Calculated properties

Compound	Symmetry	Theory	Result
orthorhombic strontium manganese titanium oxide (Sr₄MnTiO₈)	Cmmm, #65	r²SCAN+U	hole mass (along b) 1.2 m_e; hole mass (along a) 2.8 m_e; hole mass (along c) 3.2 m_e
hexagonal CdKSeF	P6₃mc, #186	r²SCAN+rVV10	hole mass (in the ab plane) 0.56 m_e
tetragonal ruthenium bismuth chloride (RuBi₄Cl₂)	I4/m, #87	r²SCAN+rVV10	hole mass (along c) 1.1 m_e
KAgHgBr6	P1	r²SCAN+rVV10	hole mass (at 13° from a) 1.0 m_e; hole mass (at 18° from the normal to the ab plane) 3.3 m_e; hole mass (at 19° from b) 8.4 m_e
triclinic C₁₀H₁₆Br₂N₂Ni	P1̄, #2	r²SCAN+rVV10	hole mass (along c) 3.7 m_e; hole mass (along a) 8.5 m_e
monoclinic Nd₄CuTe₅O₁₅Cl₃	C2, #5	r2SCAN	hole mass (along b) 6.7 m_e
monoclinic Cu₂KH₃Se₂O₁₀	C2/m, #12	r2SCAN	hole mass (along b) 1.8 m_e; hole mass (along a) 5.8 m_e
C8H8N2O	P-1	r²SCAN+rVV10	hole mass (at 9° from b) 1.9 m_e; hole mass (at 9° from a) 3.7 m_e
orthorhombic SmBS₃	Pna2₁, #33	r2SCAN	hole mass (along c) 1.2 m_e; hole mass (along a) 3.4 m_e; hole mass (along b) 4.7 m_e
monoclinic scandium osmium oxide (ScOsO₄)	P2₁/c, #14	r2SCAN	hole mass (along b) 1.6 m_e; hole mass (normal to the bc plane) 1.6 m_e; hole mass (along c) 3.0 m_e
orthorhombic MgCr₂O₉P₂	Pnma, #62	r²SCAN+U	hole mass (along b) 2.7 m_e
orthorhombic Li₂NbP₂O₈	Pnnm, #58	r2SCAN	hole mass (along c) 5.8 m_e
monoclinic CsCO₂N₅	C2/c, #15	r2SCAN	hole mass (along a) 38 m_e; hole mass (along b) 49 m_e
triclinic KS₂F₉	P1̄, #2	r²SCAN+rVV10	hole mass (at 25° from [1−1−1]) 6.8 m_e; hole mass (at 28° from [111]) 13 m_e; hole mass (at 11° from [11−1]) 29 m_e
Sr2MoO5	P1	r2SCAN	hole mass (along a) 4.0 m_e
triclinic CuSeO₄	P1̄, #2	r2SCAN	hole mass (at 26° from the normal to the bc plane) 3.4 m_e; hole mass (at 11° from [111]) 7.5 m_e; hole mass (at 18° from the normal to the ac plane) 11 m_e
In2S3	P21/m	r2SCAN	hole mass (at 12° from a) 1.3 m_e; hole mass (along b) 1.7 m_e; hole mass (at 12° from the normal to the ab plane) 3.3 m_e
orthorhombic magnesium aluminum fluoride (MgAlF₅)	P2₁2₁2₁, #19	r2SCAN	hole mass (along a) 9.7 m_e; hole mass (along b) 23 m_e; hole mass (along c) 26 m_e
trigonal InCsGeCl₆	P312, #149	r²SCAN+rVV10	hole mass (in the ab plane) 32 m_e; hole mass (along c) 29 m_e
Co2ZrGe4O12	P4/nbm	r²SCAN+U	hole mass (in the ab plane) 2.8 m_e; hole mass (along c) 3.2 m_e
monoclinic K₂FeC₂O₆	C2/m, #12	r²SCAN+U	hole mass (along b) 2.9 m_e; hole mass (along c) 15 m_e
orthorhombic potassium americium titanium oxide (K₂Am₂Ti₃O₁₀)	Fmm2, #42	r2SCAN	hole mass (along c) 1.3 m_e; hole mass (along a) 6.4 m_e
trigonal barium neptunium tantalum oxide (BaNpTaO₆)	P3̄1c, #163	r2SCAN	hole mass (in the ab plane) 7.0 m_e
Sr2LaBiO6	R-3	r2SCAN	hole mass (in the ab plane) 3.0 m_e; hole mass (along c) 3.8 m_e